Calculated properties

We ran HSE06 on NaAgPa₂N₄ in P3̄m1 and found that its optical permittivity ε_opt is 6.43, its lowest optical phonon frequency ω_opt(Γ) is 30 cm⁻¹ and its wavenumber of the highest vibrational mode at the Brillouin zone center with TO–LO splitting is 665 cm⁻¹.
We ran r2SCAN + spin-orbit coupling on n-type carriers in Tm₂NiAs₂ in P6₃/mmc (remark: The undoped crystal's own electrons and holes change the coefficient by 10 μV/K or more up to 10²¹ per cm³ at 300 K, up to 10²¹ at 600 K and up to 10²¹ at 900 K, and the second set's often at heavier doping and lower temperature too. Those values hang on the overlap, and on giving electrons and holes the same relaxation time. r2SCAN can close a real gap. In the DFT code and without spin-orbit coupling, HSE06 gives these bands no gap) and found that its thermopower at 300 K for a doping level of 1e+18 cm⁻³ is -10 μV/K, its thermopower at 300 K for a doping level of 1e+19 cm⁻³ is -10 μV/K, its thermopower at 300 K for a doping level of 1e+20 cm⁻³ is -12 μV/K and its thermopower at 300 K for a doping level of 1e+21 cm⁻³ is -19 μV/K.
When YMgCu₁₀ in Pmmm is calculated with r²SCAN, the absorption cross section per particle volume (C_abs/V) for a small sphere immersed in water, 400 to 700 nm is 23 μm²/μm³ and the absorption cross section per particle volume (C_abs/V) for a small sphere immersed in water, 700 to 1350 nm is 2.7 μm²/μm³.
We ran r²SCAN on ordered Mg₀.₂Zn₀.₈Au in P4/mmm and found that its imaginary part of the interband dielectric function at 3 eV is 6.5 and its imaginary part of the interband dielectric function at 5 eV is 3.8.
We ran HSE06 on Yb₂Si₅N₈ in Cc and found that its calculated smallest valence-to-conduction band separation at the same k-point is 2.16 eV, its calculated fundamental gap including spin–orbit effects is 1.61 eV and its calculated E_g^dir (with SOC) is 1.61 eV.
We ran r2SCAN+rVV10 on InTi₄Se₈ in R3̄m and found that its imaginary part of the interband dielectric function at 0.5 eV is 16, its imaginary part of the interband dielectric function at 0.75 eV is 22, its imaginary part of the interband dielectric function at 1 eV is 18, its imaginary part of the interband dielectric function at 1.25 eV is 15, its imaginary part of the interband dielectric function at 1.5 eV is 14 and its imaginary part of the interband dielectric function at 2 eV is 8.7.
When monoclinic CrS is calculated with AM05 (remark: in its own antiferromagnetic order), the net magnetization is 0.0 μB per atom.
We ran r2SCAN+rVV10 on TlCaSCl in R3m and found that its calculated smallest valence-to-conduction band separation at the same k-point is 3.48 eV and its calculated fundamental gap including spin–orbit effects is 2.68 eV.
When Ba on top of Ga₂AsP(001) is calculated with r²SCAN, the interface energy is -1.76 J/m^2.
We ran r²SCAN on Y₂Al₂Ge in Cmcm (remark: metallic, and in good metals electrons carry most of the heat) and found that its K/μ is 1.40, its longitudinal elastic wave velocity (v_l) is 5.89 km/s, its v_t is 3.56 km/s, its mean sound velocity v_m is 3.93 km/s, its θ_D is 415 K and its κ_min is 0.91 W m⁻¹ K⁻¹.
We ran r²SCAN on PbBPO5 in P3121 and found that its electron mass m* in the basal (ab) plane is 0.92 m_e and its effective electron mass in the c direction is 0.75 m_e.
We ran r²SCAN on Ta₂CrPt₉ in P4/mmm and found that its Bader volume averaged over Ta sites is 11.6 Å3, its Bader volume averaged over Cr sites is 10.3 Å3 and its Bader volume averaged over Pt sites is 16.9 Å3.
We ran HSE06 on Mg substituting for Li in LiInP2O7 in P21 (1 in 6) and found that its calculated largest energy gap near the Fermi level is 3.909 eV, its calculated energy separation between the highest filled and lowest empty states is 1.348 eV, its net spin magnetization integrated over the cell is 1 μB and its maximum local spin moment is 0.302 μB.
We ran r²SCAN on LaIrPdAs2 in P4/nmm and found that its second-order elastic constant C11 is 208 GPa, its second-order elastic constant C12 is 94.0 GPa, its second-order elastic constant C13 is 109 GPa, its second-order elastic constant C33 is 208 GPa, its second-order elastic constant C44 is 56.4 GPa and its second-order elastic constant C66 is 44.8 GPa.
When the 121Sb Mössbauer spectrum of Sn6SbSe3S2 in C2/m is calculated with r2SCAN+rVV10, the chemical isomer shift of antimony with respect to InSb is -0.15 mm/s, the quadrupolar coupling constant at the Sb nucleus is -3.87 mm/s, the electric field gradient (EFG) V_zz at antimony nuclei is 8.84 ×10²¹ V/m² and the EFG asymmetry (Sb) is 0.61.
When Sc2NH2 in P-3m1 is calculated with r²SCAN, the colour parameter L* is 59, the a* is 3, the CIELAB b* is 1 and the CIE 1976 a,b chroma is 3.